Calculated properties

| Crystal | Symmetry | Functional | Volume of the conventional unit cell [Å³] | Number of atoms in the cell |
|---|---|---|---|---|
| W2B | I4/mcm | PBE | 149.1 | 12 |